Computed values

1. CrY$_8$Sr$_3$F$_{32}$ (Cm): r²SCAN0 (remark: the magnetic order is undecided) magnetic moment 4.00 μB/formula unit
2. VTiAs$_2$ (P2$_1$/m): PBEsol magnetic moment 0.00 μB/formula unit